[r²SCAN] Zn2GeO4 [No. 121]: formation energy = -1.70 eV per atom